Task: estimate the HSE06 hybrid DFT result for yttrium hydride oxide (space group Pnma, No. 62).
Answer: theoretical band gap 3.97 eV
Measurements on YHO (fcc) find an optical gap of 3.6 eV (film, direct allowed transitions, approximate value).